Computed values

* BaHOBr (space group P3m1): DFT-PBEsol unit-cell volume (4 atoms) 84.45 Å³
* ReTlBa2O6 (space group Fm-3m): DFT-PBE unit-cell volume 707.5 Å³, number of atoms in the cell 40, volume per atom 17.69 Å³
* Al3GaAs2PSb (space group Cm): optPBE-vdW unit-cell volume 394.0 Å³, number of formula units Z 2, volume per atom 24.62 Å³
* CuCr2As2 (space group P4/nmm): r²SCAN+rVV10 unit-cell volume (10 atoms) 154.7 Å³
* CaPdZn2Ge (space group Imm2): PET-OMAD-S (machine-learned potential) unit-cell volume 180.3 Å³, number of atoms in the cell 10
* RuIrO4 (space group Cmmm): DFT-r2SCAN unit-cell volume 127.1 Å³, number of atoms in the cell 12, volume per atom 10.59 Å³
* TaNi2 (space group Immm): DFT-PBEsol unit-cell volume 76.64 Å³, number of atoms in the cell 6, volume per atom 12.77 Å³
* strontiofluorite (SrF2): DFT-PBEsol unit-cell volume (Z = 4) 191.8 Å³, volume per atom 15.99 Å³
* CuAgO2 (space group Pmmm): WC unit-cell volume (Z = 1) 50.44 Å³
* cubic HgTe (space group F-43m): PBE+D4 unit-cell volume (Z = 4) 285.5 Å³
* Au2O3I (space group R-3m): WC unit-cell volume (hexagonal axes) 610.6 Å³, number of formula units Z 6
* Rh2TeO6 (space group P42/mnm): DFT-r2SCAN unit-cell volume 196.0 Å³, number of atoms in the cell 18
* low quartz (SiO2): rigid-ion Morse (force field) unit-cell volume (9 atoms) 114.1 Å³
* MoCrSr2O6 (space group Fm-3m): DFT-r2SCAN unit-cell volume 477.6 Å³, number of atoms in the cell 40, volume per atom 11.94 Å³
* ScCsTe2 (space group R-3m): PET-OMat-S+D3(BJ) (machine-learned potential) unit-cell volume (hexagonal axes) 418.3 Å³, number of formula units Z 3
* Cs2Ru4As3P (space group Amm2): DFT-HSE06 unit-cell volume 486.2 Å³, number of atoms in the cell 20
* Cd2STe (space group I-42d): optPBE-vdW unit-cell volume 497.5 Å³, number of formula units Z 4, volume per atom 31.09 Å³
* cubic TiBaO3: DFT-PBEsol unit-cell volume (Z = 1) 62.96 Å³
* MnCoNi4 (space group Pmmm): MEAM (force field) unit-cell volume (Z = 1) 67.33 Å³
* Fe5F12 (space group C2/m): DFT-PBE unit-cell volume (Z = 2) 457.3 Å³
* Al4Li3La2Mg (space group P-4m2): DFT-r2SCAN unit-cell volume 225.0 Å³, number of atoms in the cell 10
* In3Pt2IrMg3 (space group P-62m): DFT-r2SCAN unit-cell volume (9 atoms) 166.2 Å³
* Hf4BC2 (space group Cmcm): DFT-r2SCAN unit-cell volume (28 atoms) 399.6 Å³, volume per atom 14.27 Å³
* Al3AuY3Si2 (space group P-62m): r²SCAN+SOC unit-cell volume 177.4 Å³, number of atoms in the cell 9